Computed values

When CoPt3 (L1_2 ordered, Pm-3m) is measured, the ordered moment is 1.64 μB (for Co, bulk, chemically ordered, polarized neutron scattering). At the DFT-PBEsol level, L12-ordered CoPt₃ (spins parallel) shows a DOS near EF (about ±0.4 eV) of 1.330 states/eV per atom, a degree of spin polarisation around EF of -42.10 % and a maximum site-projected spin moment of 1.903 Bohr magnetons. At the DFT-r2SCAN level, Fe₂Ni₈Al in C2/m, #12 shows a saturation magnetisation μ_0M_s of 1.00 T and a spin polarisation at the Fermi level of -53 %.